θ-TaN in P-6m2 was studied in DFT-PBE, where its cell volume equals 21.95 Å³, its number of atoms in the cell equals 2 and its volume per atom equals 10.97 Å³.
Zn3PtSn8 in Pm-3m was studied in SevenNet-l3i5 (machine-learned potential), where its cell volume V (12 atoms) equals 305.2 Å³.
tetragonal Rh2Ni3 in I4/mmm was studied in DFT (r2SCAN), where its unit cell volume (Z = 2) equals 120.9 Å³.
hexagonal Cr2ZnN in P6_3/mmc was studied in DFT-PBEsol, where its cell volume V (Z = 2) equals 84.88 Å³.
Within r2SCAN+rVV10, monoclinic P8O17 in P2_1/m is found to have a cell volume of 610.5 Å³ and a number of atoms in the cell of 50.
GeS2 in P42/nmc was studied in r2SCAN+D3(BJ), where its unit cell volume equals 132.7 Å³ and its number of atoms in the cell equals 6.
Within DFT-PBEsol, ZrSiSb2 in Amm2 is found to have a unit cell volume of 172.8 Å³, a number of formula units Z of 2 and a volume per atom of 21.60 Å³.
Sn2TeI2 in R-3m was studied in r2SCAN+rVV10, where its cell volume V (hexagonal axes) equals 559.4 Å³ and its number of atoms in the cell equals 15.
BaCaSb in P4/nmm was studied in DFT-PBEsol, where its conventional cell volume (6 atoms) equals 213.7 Å³ and its volume per atom equals 35.61 Å³.
hexagonal AuPdIn in P6_3/mmc was studied in DFT-PBEsol, where its cell volume equals 103.2 Å³ and its number of formula units Z equals 2.
Within r2SCAN+rVV10, orthorhombic Cs2CuVTe4 in Fddd is found to have a volume of the conventional unit cell (Z = 8) of 2391 Å³ and a volume per atom of 37.36 Å³.
rhombohedral MgZrO3 in R3c was studied in PBE0, where its volume of the conventional unit cell (hexagonal axes, 30 atoms) equals 343.5 Å³ and its volume per atom equals 11.45 Å³.
triclinic Th2NAsO in P1 was studied in DFT (r2SCAN), where its unit cell volume equals 399.4 Å³, its number of formula units Z equals 4 and its volume per atom equals 19.97 Å³.
tetragonal CaAg4Zn2 in I4/mmm was studied in DFT-PBEsol, where its conventional cell volume equals 249.7 Å³, its number of atoms in the cell equals 14 and its volume per atom equals 17.83 Å³.
Pd2InAl in Fm-3m was studied in SCAN, where its conventional cell volume equals 250.3 Å³ and its number of formula units Z equals 4.
SnGe9 in Imm2 was studied in DFT-PBEsol, where its cell volume V equals 480.6 Å³, its number of formula units Z equals 2 and its volume per atom equals 24.03 Å³.